Q: What does HSE06 give for a defect pair of Ga on the Si site and N on the O site in α-quartz SiO2?
A: The (+1/0) thermodynamic transition level above the valence band edge is 1.86 eV, the (+1/0) thermodynamic transition level below the conduction band edge is 5.92 eV, the (0/-1) thermodynamic transition level above the valence band edge is 2.95 eV, the (0/-1) thermodynamic transition level below the conduction band edge is 4.83 eV, the (-1/-2) thermodynamic transition level above the valence band edge is 5.44 eV and the (-1/-2) thermodynamic transition level below the conduction band edge is 2.35 eV.

Task: estimate the HSE06 result for Br on Se's site in In2Se3 (space group Cc) (site 4a at 0.12 0.42 0.35).
Answer: (+1/0) thermodynamic transition level above the valence band edge 1.46 eV and (+1/0) thermodynamic transition level below the conduction band edge 0.02 eV